Computed values

Calculations on KNO3 (Pmmn) with r2SCAN meta-GGA yield a unit cell volume (10 atoms) of 136.2 Å³. With DFT (PBEsol), we obtain for RbCu4S3 (P4/mmm) a conventional cell volume of 138.3 Å³ and a number of formula units Z of 1. Calculations on Zr2Co2In (P4/mbm) with r2SCAN meta-GGA yield a cell volume V (Z = 2) of 174.1 Å³. With r2SCAN+rVV10, we obtain for LaBi2O3N (P2_1/m) a conventional cell volume (Z = 2) of 256.6 Å³. Calculations on brucite Mg(OH)2 (P-3m1) with BEEF-vdW yield a cell volume V of 46.00 Å³ and a number of formula units Z of 1. Calculations on α-SnSe with MACE-MPA-0 (a learned potential that was trained on PBE), at its own relaxed structure and not DFT's yield a unit cell volume of 230.0 Å³ and a number of formula units Z of 4. With r2SCAN meta-GGA, we obtain for InAl5N6 (Cm) a volume of the conventional unit cell of 268.2 Å³ and a number of formula units Z of 2. With r2SCAN+rVV10, we obtain for TiVO4 (Cm) a unit cell volume (Z = 2) of 133.7 Å³. With DFT-LDA, we obtain for NbSn3S4Se4 (Pm) a cell volume V of 282.9 Å³ and a number of formula units Z of 1. With DFT-LDA, we obtain for PbSn5Te6 (C2/m) a unit cell volume of 738.6 Å³ and a number of atoms in the cell of 24. With HSE06 hybrid DFT, we obtain for Sc3UCo6Ge2 (P3m1) a unit cell volume of 166.0 Å³ and a number of atoms in the cell of 12. With r2SCAN meta-GGA, we obtain for CdHgZn3S3Te2 (Cm) a conventional cell volume of 502.6 Å³ and a number of formula units Z of 2. Calculations on RbTiCdAs2 (I-4m2) with r2SCAN meta-GGA yield a volume of the unit cell (10 atoms) of 272.9 Å³. With AM05, we obtain for rocksalt VN a conventional cell volume (8 atoms) of 68.08 Å³. With rev-vdW-DF2, we obtain for Cr2SSe (P4mm) a volume of the unit cell of 70.12 Å³, a number of formula units Z of 1 and a volume per atom of 17.53 Å³. Calculations on In4Al4N2As3P3 (Cm) with DFT (PBEsol) yield a cell volume V of 662.3 Å³ and a number of formula units Z of 2.